DFT results

| crystal | symmetry | case | functional | result |
|---|---|---|---|---|
| monoclinic Ca1 Ga7 | C2/m | - | DFT-r2SCAN | calcium 3d density of states at the Fermi energy per eV per calcium atom 0.31; gallium 4s density of states at the Fermi energy per eV per gallium atom 0.080; gallium 4p density of states at the Fermi energy per eV per gallium atom 0.19 |
| trigonal Pt1 S3 Se1 Ti1 | P3m1 | - | rVV10 | density of states N(E) averaged over approximately EF ± 0.2 eV 0.684 states/eV per atom; DOS spin polarization near EF 35.13 %; isotropic shear modulus μ (Hill approximation) 9.69 GPa; Young's modulus (Voigt–Reuss–Hill average) 27.25 GPa; C11 97.97 GPa; C12 50.80 GPa |
| orthorhombic As1 In1 S3 | Pnma | selenium on the arsenic site | r²SCAN+rVV10 with HSE06 band edges | zero-phonon line for electron capture in charge state +1 0.92 eV; lattice reorganization energy λ (e⁻ capture, initial q = +1) 0.92 eV; average phonon energy for electron capture in charge state +1 14 meV; HR factor S, lower limit (e⁻ capture, charge state +1) 63.5; classical barrier for nonradiative electron capture in the +1 charge state 0.00 eV |
| rhombohedral Pb1 Sn1 Te2 | R3m | missing tin atom, at the chemical potential limit most favorable to the defect | r²SCAN+rVV10 with HSE06 band edges | defect formation energy at the valence band maximum (q = 0) 0.18 eV; defect formation energy at the valence band maximum (q = -1) 0.19 eV; defect formation energy at the valence band maximum (q = -2) 0.21 eV |
| tetragonal Cs1 O1 S2 V2 | P4/mmm | - | DFT-r2SCAN | plasma energy ħω_p 1.76 eV; rms band velocity at the Fermi level 3.25 ×10⁵ m/s; resistivity–mean free path product (ρλ) 54.2 ×10⁻¹⁶ Ω m²; ħω_p,min 0.02 eV; maximum plasma frequency 2.15 eV; resistivity × MFP along the best axis 36.1 ×10⁻¹⁶ Ω m² |
| ZrTiTa2Si4Ge4 | Pmm2 | - | DFT-PBEsol | atomic volume 16.3 Å3/atom |
| S1 Sb2 Se2 | - | freestanding sheet, bilayer, one layer rotated by 180°, Se directly above S | HSE06+D3 | lattice parameter a 3.955 Å; average nearest-neighbor distance 2.786 Å; vertical distance between the top and bottom atoms 16.29 Å; spacing d between monolayer centers in the bilayer 9.669 Å |
| orthorhombic Au1 Si2 Sr3 | Pnma | - | DFT-r2SCAN | atomic volume 29.6 Å3/atom |